Computed values

## FeBe5 [F-43m]
r2SCAN results
density: 3.33 g/cm³
states at Fermi level: 0.555 per eV per atom
experiment: FeBe5 (phase not stated): density 3.289 g/cm³ (X-ray density)

## Ca2ScAlO5 [Ima2]
r2SCAN results
density: 3.38 g/cm³
energy above competing phases: 40 meV/atom
cohesive energy: 6.30 eV/atom

## CaO6SrTi2 [Pmc2_1, no. 26]
r²SCAN+rVV10 results
density: 4.61 g/cm³
energy above competing phases: 14 meV/atom
cohesive energy: 6.61 eV/atom

## C2GeNb2Zr [P6_3/mmc, no. 194]
r2SCAN results
density: 7.44 g/cm³
energy above competing phases: 24 meV/atom
cohesive energy: 7.01 eV/atom
states at Fermi level: 0.33 per eV per atom